Cs2Ni3S4 (space group Fddd)
functional: r2SCAN
unit cell volume: 1770 Å³
number of atoms in the cell: 72

LaPtAuAl₂ (space group P4/nmm)
functional: PBEsol
unit cell volume: 197.8 Å³
number of atoms in the cell: 10

ilmenite-type lithium niobate
functional: SevenNet-0 (machine-learned potential)
unit cell volume (hexagonal axes, Z = 6): 350.6 Å³
volume per atom: 11.69 Å³

LiAgCuCl4 (space group Imma)
functional: r2SCAN+U
unit cell volume (Z = 4): 592.5 Å³
volume per atom: 21.16 Å³

HfNb3N4 (space group P-6m2)
functional: PBEsol
unit cell volume (Z = 1): 85.26 Å³

Mo₃Se₄Te₂ (space group P3m1)
functional: HSE06+D3
unit cell volume: 200.4 Å³
number of formula units Z: 1
volume per atom: 22.27 Å³

Rb₂Hg₂PdBr₈ (space group C2/m)
functional: r2SCAN+rVV10
unit cell volume (Z = 2): 808.3 Å³
volume per atom: 31.09 Å³

K₂Cu₃P₄O₁₂F₄ (space group P2₁/c)
functional: r2SCAN+U
unit cell volume: 639.5 Å³
number of atoms in the cell: 50
volume per atom: 12.79 Å³

Hg₂Zn₅S₇ (space group I-4m2)
functional: HSE06
unit cell volume (28 atoms): 603.3 Å³
volume per atom: 21.54 Å³

Sc₂IrCrO₈ (space group Cmmm)
functional: r2SCAN
unit cell volume (Z = 2): 268.5 Å³

LaZn₂InGe (space group Imm2)
functional: PET-MAD-S 1.6 (machine-learned potential)
unit cell volume: 210.5 Å³
number of atoms in the cell: 10

Rb₂PbO₃ (space group Cmc2₁)
functional: HSE06
unit cell volume (Z = 4): 493.0 Å³

HgZn₃S₃Se (space group P3m1)
functional: Stillinger-Weber (force field)
unit cell volume: 173.3 Å³
number of atoms in the cell: 8
volume per atom: 21.66 Å³

Zr₃Zn₃Ga (space group Imm2)
functional: r2SCAN
unit cell volume (Z = 2): 254.1 Å³

Ba₃SiSe₄O (space group R3m)
functional: PBEsol
unit cell volume (hexagonal axes): 798.0 Å³
number of atoms in the cell: 27
volume per atom: 29.56 Å³

germanium diselenide (space group Ibam)
functional: PET-OMat-S+D3(BJ) (machine-learned potential)
remark: doubtful: it relaxed to a cell whose proportions differ from the given one's by over 8%
unit cell volume: 346.7 Å³
number of formula units Z: 4
volume per atom: 28.89 Å³

rock-salt AlP (space group Fm-3m)
functional: rSCAN
unit cell volume (Z = 4): 128.2 Å³

SrCuZnGe₂ (space group P4/nmm)
functional: r2SCAN
unit cell volume (Z = 2): 194.0 Å³
volume per atom: 19.40 Å³

Y₅ScNi₂Zn₄ (space group C2/m)
functional: r2SCAN
unit cell volume (Z = 2): 497.1 Å³

ZrGeO4 (space group Cmmm)
functional: SevenNet-0+D3(BJ) (machine-learned potential)
unit cell volume (Z = 2): 135.9 Å³
volume per atom: 11.32 Å³

ScLiSe₂ (space group P-3m1)
functional: vdW-DF3-opt2
unit cell volume (Z = 1): 80.87 Å³

Ti₂NbCN₂ (space group Immm)
functional: PBEsol
unit cell volume (Z = 2): 118.9 Å³

CsK₄Ba (space group P-3m1)
functional: r2SCAN
unit cell volume (6 atoms): 484.9 Å³

boron arsenate (space group F-43m)
functional: PBEsol
unit cell volume: 373.5 Å³
number of atoms in the cell: 24
volume per atom: 15.56 Å³